Simulation summary

Compound	Space group	Functional	Result
intermetallic Y5Pd4Au	P4/mmm	r²SCAN	orbital-resolved DOS at E_F for Y 4d (eV⁻¹ per Y atom) 0.67; orbital-resolved DOS at E_F for Pd 4d (eV⁻¹ per Pd atom) 0.18; orbital-resolved DOS at E_F for Au 5d (eV⁻¹ per Au atom) 0.094
intermetallic SrAg8Zn4	I4/mmm	r²SCAN	orbital-resolved DOS at E_F for Sr 4d (eV⁻¹ per Sr atom) 0.67; orbital-resolved DOS at E_F for Ag 4d (eV⁻¹ per Ag atom) 0.041; orbital-resolved DOS at E_F for Zn 3d (eV⁻¹ per Zn atom) 0.007
calcium ruthenium niobium oxide Ca2RuNbO6	P21/m	r²SCAN	orbital-resolved DOS at E_F for Ca 3d (eV⁻¹ per Ca atom) 0.008; orbital-resolved DOS at E_F for Ru 4d (eV⁻¹ per Ru atom) 0.57; orbital-resolved DOS at E_F for Nb 4d (eV⁻¹ per Nb atom) 0.029; orbital-resolved DOS at E_F for O 2p (eV⁻¹ per O atom) 0.031
Y3Zn2Ga4	C2/m	r²SCAN	orbital-resolved DOS at E_F for Y 4d (eV⁻¹ per Y atom) 0.88; orbital-resolved DOS at E_F for Zn 3d (eV⁻¹ per Zn atom) 0.017; orbital-resolved DOS at E_F for Ga 4s (eV⁻¹ per Ga atom) 0.013; orbital-resolved DOS at E_F for Ga 4p (eV⁻¹ per Ga atom) 0.29
Ag8BSe6	Pmn21	r²SCAN	orbital-resolved DOS at E_F for Ag 4d (eV⁻¹ per Ag atom) 0.27; orbital-resolved DOS at E_F for B 2p (eV⁻¹ per B atom) 0.028; orbital-resolved DOS at E_F for Se 4p (eV⁻¹ per Se atom) 0.96
scandium platinum germanide Sc4PtGe3	Pmm2	r²SCAN	orbital-resolved DOS at E_F for Sc 3d (eV⁻¹ per Sc atom) 0.77; orbital-resolved DOS at E_F for Pt 5d (eV⁻¹ per Pt atom) 0.17; orbital-resolved DOS at E_F for Ge 4s (eV⁻¹ per Ge atom) 0.008; orbital-resolved DOS at E_F for Ge 4p (eV⁻¹ per Ge atom) 0.35
YFeRhGe2	I-4m2	r²SCAN	orbital-resolved DOS at E_F for Y 4d (eV⁻¹ per Y atom) 0.29; orbital-resolved DOS at E_F for Fe 3d (eV⁻¹ per Fe atom) 0.69; orbital-resolved DOS at E_F for Rh 4d (eV⁻¹ per Rh atom) 0.42; orbital-resolved DOS at E_F for Ge 4s (eV⁻¹ per Ge atom) 0.016; orbital-resolved DOS at E_F for Ge 4p (eV⁻¹ per Ge atom) 0.13
ordered GeTe0.5Se0.5	Pm	r2SCAN+rVV10	orbital-resolved DOS at E_F for Ge 4s (eV⁻¹ per Ge atom) 0.001; orbital-resolved DOS at E_F for Ge 4p (eV⁻¹ per Ge atom) 0.003; orbital-resolved DOS at E_F for Te 5s (eV⁻¹ per Te atom) 0.00; orbital-resolved DOS at E_F for Te 5p (eV⁻¹ per Te atom) 0.002; orbital-resolved DOS at E_F for Se 4p (eV⁻¹ per Se atom) 0.001
iron platinum telluride FePtTe4	P2/m	r2SCAN+rVV10	orbital-resolved DOS at E_F for Fe 3d (eV⁻¹ per Fe atom) 0.90; orbital-resolved DOS at E_F for Pt 5d (eV⁻¹ per Pt atom) 0.13; orbital-resolved DOS at E_F for Te 5s (eV⁻¹ per Te atom) 0.012; orbital-resolved DOS at E_F for Te 5p (eV⁻¹ per Te atom) 0.30
ScCrSi	Pnma	r²SCAN	orbital-resolved DOS at E_F for Sc 3d (eV⁻¹ per Sc atom) 0.44; orbital-resolved DOS at E_F for Cr 3d (eV⁻¹ per Cr atom) 0.33; orbital-resolved DOS at E_F for Si 3p (eV⁻¹ per Si atom) 0.13
intermetallic Ca3Pd2Al2	Pbcm	r²SCAN	orbital-resolved DOS at E_F for Ca 3d (eV⁻¹ per Ca atom) 0.29; orbital-resolved DOS at E_F for Pd 4d (eV⁻¹ per Pd atom) 0.13; orbital-resolved DOS at E_F for Al 3p (eV⁻¹ per Al atom) 0.85
titanium gold carbide Ti4AuC2	Cmcm	r²SCAN	orbital-resolved DOS at E_F for Ti 3d (eV⁻¹ per Ti atom) 0.72; orbital-resolved DOS at E_F for Au 5d (eV⁻¹ per Au atom) 0.15; orbital-resolved DOS at E_F for C 2p (eV⁻¹ per C atom) 0.073